Simulation summary

## ordered Ga2.5Al0.5NAs2 (P3m1)
r2SCAN meta-GGA results
conventional cell volume: 226.0 Å³
number of atoms in the cell: 12

## AlPO4 (Pna21)
r²SCAN+rVV10 results
cell volume (Z = 4): 394.6 Å³

## MoAlC2 (P-6m2)
GGA-PBE results
volume of the conventional unit cell (4 atoms): 46.46 Å³

## GaCoEr (Pnma)
GGA-PBE results
volume of the conventional unit cell: 207.1 Å³
number of formula units Z: 4

## Bi (P63/mmc)
PBE+D3(BJ) results
conventional cell volume: 60.41 Å³
number of atoms in the cell: 2

## WCu2Na2O6 (C2/m)
GGA-PBEsol results
cell volume: 270.2 Å³
number of atoms in the cell: 22

## Pr4Ge2Cl3 (P-3m1)
rev-vdW-DF2 results
unit cell volume: 253.8 Å³
number of atoms in the cell: 9

## CoMoW3Zr9 (P63/mmc)
GGA-PBE results
conventional cell volume (Z = 2): 567.6 Å³

## ThCr2Si2-type Pd2BaAs2
GGA-PBEsol results
volume of the unit cell: 207.4 Å³
number of formula units Z: 2

## FeB2O4 (C2/c)
PET-OMat-S (machine-learned potential) results
remark: not the ground state
cell volume (28 atoms): 233.5 Å³

## ordered Hf0.25Zr0.5Ti0.25Hg (P4/mmm)
GGA-PBEsol results
cell volume V: 158.2 Å³
number of atoms in the cell: 8
volume per atom: 19.78 Å³

## RuTi3 (Cmcm)
SCAN results
unit cell volume (Z = 4): 246.7 Å³

## SnNi6Sr2 (C2/m)
GGA-PBEsol results
cell volume (18 atoms): 293.0 Å³

## Al2AgCuSe4 (I-4)
MACE-MPA-0+D3(BJ) (machine-learned potential) results
unit cell volume (Z = 2): 365.3 Å³
volume per atom: 22.83 Å³

## MoTa6PtLa8O32 (P1)
r2SCAN meta-GGA results
unit-cell volume (48 atoms): 655.2 Å³

## Ag2CoNb4 (Cmmm)
r²SCAN+rVV10 results
unit cell volume: 229.5 Å³
number of atoms in the cell: 14
volume per atom: 16.39 Å³

## Hf2LaKSe6 (P4/mmm)
GGA-PBE results
unit cell volume: 281.2 Å³
number of atoms in the cell: 10
volume per atom: 28.12 Å³

## CdBeSi2As4 (I-4)
r2SCAN meta-GGA results
volume of the unit cell (16 atoms): 341.8 Å³

## TiPtS3Se (Pm)
SCAN+rVV10 results
unit-cell volume: 119.8 Å³
number of formula units Z: 1

## ZrHf2Pb3O9 (P4/mmm)
SevenNet-l3i5 (machine-learned potential) results
volume of the unit cell (15 atoms): 218.1 Å³

## HgCsBr3 (Pm-3m)
GGA-PBEsol results
unit cell volume: 169.9 Å³
number of atoms in the cell: 5

## Al2Cu3FeHf2 (P3m1)
PET-OMat-S (machine-learned potential) results
volume of the conventional unit cell: 120.4 Å³
number of atoms in the cell: 8

## AgLi3Cl4 (R3m)
r²SCAN-L results
volume of the unit cell (hexagonal axes): 510.7 Å³
number of formula units Z: 3

## B2 AlCo (Pm-3m)
BLYP results
volume of the unit cell: 23.82 Å³
number of atoms in the cell: 2

## PdV4 (Fmmm)
HSE06 hybrid DFT results
unit cell volume (Z = 4): 268.8 Å³

## brookite (TiO2)
rigid-ion Morse (force field) results
unit-cell volume (Z = 8): 259.5 Å³

## Al6P3AsSb2 (P3m1)
revTPSS results
unit cell volume (12 atoms): 284.7 Å³

## Be4TeO7 (F-43m)
r2SCAN meta-GGA results
conventional cell volume (48 atoms): 435.8 Å³

## WPd4 (I4/m)
r2SCAN meta-GGA results
unit cell volume (10 atoms): 148.6 Å³

## Al2Te5 (C2/m)
r²SCAN+rVV10 results
unit-cell volume: 454.9 Å³
number of atoms in the cell: 14

## La2AsTe (Pmmn)
PET-OMAD-S (machine-learned potential) results
unit cell volume: 246.7 Å³
number of formula units Z: 2

## SnMgS2 (P4mm)
rev-vdW-DF2 results
remark: doubtful
unit cell volume: 98.19 Å³
number of formula units Z: 1